Computed values

Crystal  Symmetry  Method  Interband ε_2 at 0.5 eV  Interband ε_2 at 0.75 eV  Interband ε_2 at 1 eV  Interband ε_2 at 1.25 eV  Interband ε_2 at 1.5 eV  Interband ε_2 at 2 eV
orthorhombic Al1 Cu1 Sr2  Amm2  r²SCAN  52  28  18  16  18  6.6